Simulation summary

ZrNBr in Pmmn by r²SCAN+rVV10 -> formation energy from the elements -1.90 eV atom⁻¹
CaAgTe2 in C2/m by r²SCAN -> formation energy from the elements -0.91 eV atom⁻¹
VNi7Sb2As2 in I4/mmm by r²SCAN -> formation energy from the elements -0.19 eV atom⁻¹
NiTi4S8 in R-3m by r²SCAN -> formation energy from the elements -1.35 eV atom⁻¹